DFT results

Nb2ZrSe6 (C2/m)
functional: rVV10
volume of the unit cell (18 atoms): 436.8 Å³

tetragonal Pt5ScGe (P4/mmm)
functional: r²SCAN
volume of the unit cell: 112.8 Å³
number of atoms in the cell: 7